Simulation summary

r2SCAN gives Ba2CaS3 (space group P-3m1, no. 164) an entropy at 298.15 K of 215.52 J/(mol K).